{"compound": "orthorhombic Sr5Bi2Sb2", "space_group": "Cmce", "method": "r2SCAN+rVV10", "Sb–Sb nearest-neighbor distance [Å]": 2.90, "minimum strontium–bismuth bond distance d_min [Å]": 3.36}